First-principles data

We ran PBEsol on magnesium metaborate (space group I4/m, no. 87) and found that its unit cell volume is 132.4 Å³, its number of formula units Z is 2 and its volume per atom is 9.455 Å³.
We ran r²SCAN on Sr3Ca3Zn2 (space group Pmmm, no. 47) and found that its volume of the unit cell is 601.7 Å³ and its number of formula units Z is 2.
We ran PBEsol on W2NbMoGe2Si6 (space group Pm) and found that its cell volume V (12 atoms) is 168.1 Å³.
We ran r²SCAN on ZnGa12Al6 (space group R-3) and found that its volume of the conventional unit cell (hexagonal axes) is 1013 Å³ and its number of formula units Z is 3.
We ran PBEsol on strontiofluorite (strontium fluoride) and found that its unit cell volume (12 atoms) is 191.9 Å³ and its volume per atom is 15.99 Å³.
When vanadium dihydride (space group I4/mmm, no. 139) is calculated with r²SCAN, the volume of the unit cell is 39.96 Å³, the number of formula units Z is 2 and the volume per atom is 6.660 Å³.
We ran rSCAN on WIr7 (space group Fm-3m) and found that its unit-cell volume (Z = 4) is 462.1 Å³.
We ran revTPSS on Be2AgGaSe4 (space group I-42m, no. 121) and found that its cell volume (Z = 2) is 332.2 Å³.
We ran r²SCAN on CaYPd4Ge2 (space group P-6m2) and found that its cell volume V is 150.6 Å³ and its number of atoms in the cell is 8.
We ran MACE-MPA-0 (machine-learned potential) on In4GaN3As2 (space group R3m, no. 160) and found that its volume of the conventional unit cell (hexagonal axes) is 598.3 Å³ and its number of formula units Z is 3.
When Ni6Ga2C (space group Fm-3m, no. 225) is calculated with r²SCAN, the unit-cell volume (36 atoms) is 382.7 Å³.
We ran HSE06 on In3GaN4 (space group R-3m, no. 166) and found that its unit-cell volume (hexagonal axes) is 280.5 Å³ and its number of formula units Z is 3.